DFT results

[DD-RSH-CAM] barium titanium tin oxide Ba₂TiSnO₆ [Fm-3m, cubic], O vacancy defect: charge-state transition level (0/2+) referenced to the VBM = 3.29 eV, charge-state transition level (0/2+) under the CBM = 2.29 eV
[r²SCAN+rVV10] lanthanum yttrium telluride LaY₃Te₆ [P2₁/m, monoclinic]: mean atomic volume = 33.3 Å3/atom
[r²SCAN+rVV10] Cs₂Np₂SeS₃ [P3m1, trigonal]: mean Bader basin volume V_Bader of Cs = 36.7 Å³, mean Bader basin volume V_Bader of Np = 21.8 Å³, mean Bader basin volume V_Bader of Se = 35.8 Å³, mean Bader basin volume V_Bader of S = 32.2 Å³
[HSE06 hybrid DFT] cesium europium magnesium sulfide CsEuMgS₃ [Cmcm, orthorhombic]: theoretical band gap Eg = 1.19 eV
[r²SCAN+rVV10] Nb₂GaC(0001) covered by Na(110), fit 3: work of separation (WoS) = 1.40 J m⁻², shortest interfacial contact distance = 3.09 Å, contact potential difference Φ(Na) − Φ(Nb₂GaC) = -1.87 eV
[r2SCAN meta-GGA] Ti3NbGe2C2 [P3m1]: Ti 3d contribution to N(EF) in states per eV per Ti atom = 0.71, Nb 4d contribution to N(EF) in states per eV per Nb atom = 0.82, Ge 4s contribution to N(EF) in states per eV per Ge atom = 0.019, Ge 4p contribution to N(EF) in states per eV per Ge atom = 0.24, C 2p contribution to N(EF) in states per eV per C atom = 0.058
[r²SCAN+rVV10] RaHfSe3 [C2/m]: formation energy from the elements = -1.89 eV atom⁻¹
[r²SCAN+U] europium iron chloride EuFe₂Cl₈ [P2/c, monoclinic]: mean Eu spin moment together with the spin it induces in its surroundings = 6.91 μB, mean Fe spin moment together with the spin it induces in its surroundings = 4.95 μB
[r²SCAN+rVV10] PtS2 on MoTe2: interlayer adhesion energy = 16.1 meV/Å^2, interlayer separation = 3.59 Å, interface dipole energy = 0.194 eV
[a learned potential] amorphous Sb23Si9Ge7Se34.2S26.8: mass density (ρ) = 3.921 g/cc, atomic density = 33.166 atoms/nm³, average coordination number = 2.619
[r2SCAN meta-GGA] Gd16Ir4In4O [F-43m]: total spin magnetization with SOC = 15.12 μB per formula unit
[r2SCAN meta-GGA] intermetallic NbRhZn [P6₃/mmc, hexagonal]: per-atom electron population of the occupied Nb(4d) states = 4.4, Nb 4d-band center vs. EF (occupied states) = -2.31 eV, per-atom electron population of the occupied Rh(4d) states = 8.5, Rh 4d-band center vs. EF (occupied states) = -2.52 eV, per-atom electron population of the occupied Zn(3d) states = 9.9, Zn 3d-band center vs. EF (occupied states) = -7.11 eV
[G0W0+BSE] SrPbTeO₆ [P312, trigonal]: ground-state direct-exciton binding energy = 0.638 eV, BSE refractive index at 589 nm = 2.031
[r2SCAN meta-GGA] La2SiO4Se [Pbcm]: average phonon frequency of the La atoms = 126 cm⁻¹, average phonon frequency of the Si atoms = 580 cm⁻¹, average phonon frequency of the O atoms = 464 cm⁻¹, average phonon frequency of the Se atoms = 117 cm⁻¹
[r2SCAN meta-GGA] vanadium manganese iron silicide VMnFe₄Si₂ [R-3m, rhombohedral]: mean atomic volume = 10.8 Å3/atom
[HSE06 hybrid DFT] Sr9Sn3O2 [P-3m1]: theoretical band gap Eg = 0.34 eV
[r2SCAN meta-GGA] WMoFeB2 [Imm2], (011) surface, ending in half a plane of Fe over WB: electron work function = 4.16 eV
[DFT (PBEsol)] intermetallic NiCu₃In₂ [P-3m1, trigonal]: lowest zone-centre optic mode frequency (negative when imaginary) = 77.09 cm⁻¹
[r2SCAN meta-GGA] intermetallic Ca₃AgIn₁₂ [P4/mmm, tetragonal]: Drude plasma frequency = 5.95 eV, rms Fermi velocity ⟨v_F²⟩^(1/2) = 9.39 ×10⁵ m/s, electrical resistivity times electron MFP = 13.9 ×10⁻¹⁶ Ω m², minimum unscreened plasma frequency = 4.91 eV, ħω_p (max) = 6.41 eV, ρλ product along the best axis = 12.1 ×10⁻¹⁶ Ω m²
[DFT (PBEsol)] intermetallic AlNi₂ [I4/mmm, tetragonal]: theoretical band gap Eg = 0.00 eV
[r2SCAN meta-GGA] intermetallic Hf₂TiCu₂Zn₅ [P4/mbm, tetragonal]: magnitude of ms(Ti) with SOC = 0.78 μB, total spin magnetization with SOC = 1.11 μB per formula unit
[r²SCAN with HSE06 band edges] schafarzikite-type zinc antimonite, F replacing O, Wyckoff site 8h, x = 0.14, y = 0.4, z = 0, growth conditions giving the lowest defect formation energy: formation energy at the VBM for charge state +1 = -1.98 eV, formation energy at the VBM for charge state 0 = 1.16 eV, formation energy at the VBM for charge state -1 = 4.49 eV
[r2SCAN meta-GGA] YMgIr2Ga2 [P-3m1]: reflectivity for light of wavelength 450 nm = 48 %, reflectivity for light of wavelength 550 nm = 54 %, reflectivity for light of wavelength 633 nm = 58 %, reflectivity for light of wavelength 650 nm = 59 %
[r2SCAN meta-GGA] LaLiCdAs2 [P3m1]: modulus of rigidity (Hill average) = 38.36 GPa, Hill Young's modulus EH = 94.92 GPa, C11 = 113.0 GPa, C12 = 31.09 GPa, C13 = 36.47 GPa
[r2SCAN meta-GGA] AlCrP₂O₂N₄ [Cm, monoclinic], temperature: 300, grain: 20 (remark: without scattering by spins): lattice thermal conductivity along the most conductive direction at 300 K (BTE, r2SCAN) = 90.74 W m⁻¹ K⁻¹, isotopically pure average lattice thermal conductivity at 300 K (r2SCAN, BTE) = 65.07 W m⁻¹ K⁻¹, BTE-calculated LTC along the a axis at 300 K using r2SCAN = 41.03 W m⁻¹ K⁻¹, κ_lat,b (300 K, BTE, r2SCAN) = 90.74 W m⁻¹ K⁻¹, κL along c at 300 K (r2SCAN-BTE) = 63.17 W m⁻¹ K⁻¹
[r²SCAN with HSE06 band edges] orthorhombic zirconium tungstate phosphate, H interstitial defect: charge-state transition level (0/+) referenced to the VBM = 3.90 eV, charge-state transition level (0/+) under the CBM = 1.38 eV
[r2SCAN meta-GGA] intermetallic HfCoNiIn [F-43m, cubic]: magnitude of ms(Co) with SOC = 1.55 μB, magnitude of ms(Ni) with SOC = 0.54 μB, total spin magnetization with SOC = 1.95 μB per formula unit
[r²SCAN with HSE06 band edges] antipolar orthorhombic zirconium oxide, Li interstitial defect, under the most favorable growth conditions for the defect (remark: further charges may be stable): defect formation energy with EF halfway between the VBM and CBM = -0.16 eV
[r2SCAN meta-GGA] intermetallic Sc₂RhZn [Pmma, orthorhombic]: absorption cross section per unit volume of a small sphere in water from 400 to 700 nm = 21 μm²/μm³, absorption cross section per unit volume of a small sphere in water from 700 to 1350 nm = 6.6 μm²/μm³
[HSE06+D3] Zr2Se3Te [C2/m]: theoretical band gap Eg = 0.42 eV
[r2SCAN meta-GGA] intermetallic PdPt₅Cu₄ [P4/mmm, tetragonal]: avg. Im ε_inter for λ from 800 to 2500 nm = 41
[r²SCAN+rVV10 with HSE06 band edges] copper molybdenum selenide Cu₂MoSe₄ [P-42m, tetragonal], Se vacancy defect: ZPL of the conduction-band-to-defect transition (initial charge state +1) = 1.13 eV, lattice reorganization energy λ (e⁻ capture, initial q = +1) = 0.29 eV, mean phonon energy ħω for electron capture at q = +1 = 12 meV, S (Huang–Rhys, lower bound) for e⁻ capture at q = +1 = 23.7, classical barrier height Eb for radiationless electron capture at defect charge +1 = 0.63 eV, luminescence band maximum for radiative capture of an electron by the defect with charge +1 = 0.85 eV